Computed values

HSE06 hybrid DFT gives interstitial H in rock-salt SrO (space group Fm-3m) a (-1/+1) charge transition level above the VBM of 3.47 eV and a (-1/+1) charge transition level below the CBM of 1.33 eV.
DD-RSH-CAM predicts that Te vacancy in Ba2GeTe2Se2 (space group P21/m) (site 2e at 0.61 0.25 0.91) (remark: further charges may be stable) has a (+1/+2) charge transition level above the VBM of 0.21 eV, a (+1/+2) charge transition level below the CBM of 1.72 eV, a (0/+1) charge transition level above the VBM of 0.43 eV and a donor ionization energy (0/+1) of 1.50 eV.
r2SCAN with HSE06 band edges predicts that Sb on Te's site in Cu10Te4S13 (space group Cm) (site 2a at 0.21 0 0.53) has an acceptor ionization energy (-1/0) of 0.07 eV and a (-1/0) charge transition level below the CBM of 1.18 eV.
HSE06 hybrid DFT gives a H_{i} center in Zn3InGaO6 (space group No. 160) a (0/+1) charge transition level above the VBM of 2.77 eV and a donor ionization energy (0/+1) of 0.03 eV.
HSE06 hybrid DFT gives a Cu_{Ge} center in BaCu6Ge2S8 (space group No. 57) (Wyckoff 4c, x = 0.01, y = 0.25, z = 0) a (0/+1) charge transition level above the VBM of 0.04 eV, a donor ionization energy (0/+1) of 2.05 eV, an acceptor ionization energy (-1/0) of 0.35 eV, a (-1/0) charge transition level below the CBM of 1.74 eV, a (-2/-1) charge transition level above the VBM of 0.89 eV and a (-2/-1) charge transition level below the CBM of 1.20 eV.
HSE06 hybrid DFT predicts that a V_{Al} center in Ag2GaAlSe4 (space group No. 82) has a (0/+1) charge transition level above the VBM of 0.55 eV, a donor ionization energy (0/+1) of 1.33 eV, a (-3/-2) charge transition level above the VBM of 1.35 eV and a (-3/-2) charge transition level below the CBM of 0.53 eV.
r2SCAN with HSE06 band edges predicts that Sb on W's site in W2O3(PO4)2 (space group Pnma) (site 4c at 0.2 0.25 0.6) has a (0/+1) charge transition level above the VBM of 1.26 eV, a donor ionization energy (0/+1) of 2.70 eV, an acceptor ionization energy (-1/0) of 2.74 eV and a (-1/0) charge transition level below the CBM of 1.22 eV.
HSE06 hybrid DFT predicts that a V_{Ag} center in AgGaSiSe4 (space group No. 82) has a (0/+1) charge transition level above the VBM of 0.06 eV, a donor ionization energy (0/+1) of 2.58 eV, an acceptor ionization energy (-1/0) of 0.14 eV and a (-1/0) charge transition level below the CBM of 2.50 eV.
HSE06 hybrid DFT predicts that a N_{O} center in pseudowollastonite (calcium metasilicate) (space group No. 15) (8f (0.11, 0.33, 0.12)) (remark: further charges may be stable) has an acceptor ionization energy (-1/0) of 2.11 eV and a (-1/0) charge transition level below the CBM of 4.43 eV.
HSE06 hybrid DFT predicts that a H_{i} center in CsTbZnSe3 (space group No. 63) (remark: 4f levels left out) has a (-1/+1) charge transition level above the VBM of 1.81 eV and a (-1/+1) charge transition level below the CBM of 1.17 eV.
r2SCAN+rVV10 with HSE06 band edges predicts that a P_{Si} center in Ac3Si2S8I (space group No. 15) (remark: further charges may be stable) has a (-1/+1) charge transition level above the VBM of 2.60 eV, a (-1/+1) charge transition level below the CBM of 1.41 eV, a (-3/-1) charge transition level above the VBM of 3.35 eV and a (-3/-1) charge transition level below the CBM of 0.66 eV.
r2SCAN+rVV10 with HSE06 band edges gives a Cr_{Ba} center in hexagonal antiperovskite Ba3SbN (space group No. 194) (remark: further charges may be stable) a (+1/+2) charge transition level above the VBM of 0.44 eV, a (+1/+2) charge transition level below the CBM of 1.00 eV, a (0/+1) charge transition level above the VBM of 0.70 eV and a donor ionization energy (0/+1) of 0.73 eV.